Sr2BaTeO6 (R-3, rhombohedral) | r²SCAN | effective hole mass parallel to the ab plane: 2.5 mₑ | effective hole mass along the crystallographic c axis: 3.6 mₑ
RhH2F6 (C2/c) | r2SCAN+rVV10 | hole effective mass at 4° from the normal to the ab plane: 11 mₑ
PtP2S6 (R3) | r2SCAN+rVV10 | effective hole mass parallel to the ab plane: 2.2 mₑ | effective hole mass along the crystallographic c axis: 3.5 mₑ
VLa3CaO8 (Cmcm, orthorhombic) | r²SCAN | effective mass of holes in the a direction: 0.99 mₑ | effective hole mass along the crystallographic c axis: 5.7 mₑ
TlAtO3 (R3m, rhombohedral) | r²SCAN | effective hole mass parallel to the ab plane: 0.49 mₑ | effective hole mass along the crystallographic c axis: 0.33 mₑ
C7H4N2O2S2 (P21/c) | r2SCAN+rVV10 | hole effective mass at 14° from the a* axis: 13 mₑ | hole eff. mass (14° from c): 28 mₑ | m*_h,b: 34 mₑ
HfDy3Tl3S8 (R-3m, rhombohedral) | r2SCAN+rVV10 | effective hole mass parallel to the ab plane: 0.80 mₑ | effective hole mass along the crystallographic c axis: 0.20 mₑ
C16H18CuO10 (P-1, triclinic) | r2SCAN+rVV10 | m*_h,b: 9.4 mₑ
low-temperature libethenite (Cu2PO5H) | r²SCAN | hole effective mass at 18° from the a* axis: 4.3 mₑ | m*_h,b: 8.1 mₑ | hole eff. mass (18° from c): 12 mₑ
ZnTlCsCl4 (P21/m, monoclinic) | r2SCAN+rVV10 | hole band mass in a direction inclined at 5° to [100]: 0.64 mₑ | hole effective mass at 5° from the normal to the ab plane: 2.9 mₑ | m*_h,b: 6.9 mₑ
FeSn2Te2F2 (P-4m2) | r²SCAN | effective hole mass parallel to the ab plane: 2.4 mₑ | effective hole mass along the crystallographic c axis: 6.0 mₑ
C6H5N3O3 (P21/c, monoclinic) | r2SCAN+rVV10 | m*_h,b: 28 mₑ | hole effective mass along a direction 16° from [101]: 43 mₑ
CdMgTe2 (Cm, monoclinic) | r2SCAN+rVV10 | m*_h,b: 0.57 mₑ | hole effective mass at 17° from the normal to the ab plane: 0.83 mₑ | hole band mass in a direction inclined at 17° to [100]: 1.1 mₑ
MnY3S6 (Cmc21, orthorhombic) | r²SCAN | m*_h,b: 4.3 mₑ | effective hole mass along the crystallographic c axis: 12 mₑ | effective mass of holes in the a direction: 41 mₑ
AlBa3N3 (P63/m, hexagonal) | r²SCAN | effective hole mass parallel to the ab plane: 19 mₑ | effective hole mass along the crystallographic c axis: 0.61 mₑ
Ni2In-type SrH2 | r²SCAN | effective hole mass parallel to the ab plane: 0.25 mₑ | effective hole mass along the crystallographic c axis: 3.3 mₑ